{"formula": "Au1 S4 Zr2", "sg": "#227", "xc": "r2SCAN", "perceptual lightness L*": 67, "a* value": 3, "colour coordinate b*": 0.00, "metric chroma C*ab": 3}
{"formula": "Al1 V1 W4", "sg": "#12", "xc": "r2SCAN", "perceptual lightness L*": 79, "a* value": 0.00, "colour coordinate b*": 1, "metric chroma C*ab": 1}
{"formula": "Nb2Co3Ga", "sg": "P63/mmc", "xc": "r2SCAN", "perceptual lightness L*": 81, "a* value": 0.00, "colour coordinate b*": 2, "metric chroma C*ab": 2}
{"formula": "Ti2AsTe2", "sg": "R-3m", "xc": "r²SCAN+rVV10", "perceptual lightness L*": 72, "a* value": 1, "colour coordinate b*": -5, "metric chroma C*ab": 5}
{"formula": "Ge2 Pt1 Rh1 Zn4", "sg": "#187", "xc": "r2SCAN", "perceptual lightness L*": 78, "a* value": -1, "colour coordinate b*": 0.00, "metric chroma C*ab": 1}
{"formula": "As1 S3 Sc6 Se2", "sg": "#12", "xc": "r2SCAN", "perceptual lightness L*": 58, "a* value": 21, "colour coordinate b*": 14, "metric chroma C*ab": 26}
{"formula": "Al9 La1 Mn2", "sg": "#191", "xc": "r2SCAN", "perceptual lightness L*": 80, "a* value": 5, "colour coordinate b*": 2, "metric chroma C*ab": 5}
{"formula": "B4 Mg1 Ni1", "sg": "#65", "xc": "r2SCAN", "perceptual lightness L*": 70, "a* value": -1, "colour coordinate b*": 1, "metric chroma C*ab": 2}